Calculated properties

When Zn4Be3Si3O12S [P-43n] is calculated with r2SCAN, the magnetic moment is 0.00 μ_B/atom.